Calculated properties

ZnHgI4 in P-4m2 by PBE+D3(BJ) -> unit cell volume 226.7 Å³, number of atoms in the cell 6
barium magnesium antimonide (BaMg2Sb2) in I4/mmm, no. 139 by DFT-r2SCAN -> unit cell volume (10 atoms) 309.8 Å³
silicon (Si) by DFT (LDA) -> unit cell volume 156.5 Å³, number of atoms in the cell 8, volume per atom 19.57 Å³
rock-salt RbCl in Fm-3m by HSEsol -> unit cell volume (8 atoms) 279.6 Å³
rock-salt tin arsenide in Fm-3m, no. 225 by DFT-r2SCAN -> unit cell volume (Z = 4) 190.5 Å³
cesium rubidium lanthanum fluoride (Cs2RbLaF6) in Fm-3m, no. 225 by DFT-PBE -> unit cell volume (Z = 4) 1029 Å³, volume per atom 25.72 Å³
CuAu-ordered copper indium sulfide by PBE0 -> unit cell volume 85.84 Å³, number of atoms in the cell 4, volume per atom 21.46 Å³
Lu4IrCuZn2 in R-3m by DFT-r2SCAN -> unit cell volume (hexagonal axes) 471.4 Å³, number of formula units Z 3
indium gallium aluminum antimonide (In2GaAlSb4) in R3m, no. 160 by PBE+D3(BJ) -> unit cell volume (hexagonal axes) 775.5 Å³, number of formula units Z 3, volume per atom 32.31 Å³
calcium magnesium indium nitride (Ca2MgInN) in P4/mmm, no. 123 by DFT-r2SCAN -> unit cell volume 106.9 Å³, number of formula units Z 1
silver magnesium gallium sulfide (AgMg2GaS4) in I-42m, no. 121 by DFT (LDA) -> unit cell volume 338.5 Å³, number of atoms in the cell 16
Ga3AsS2 in Immm, no. 71 by DFT-r2SCAN -> unit cell volume 216.9 Å³, number of formula units Z 2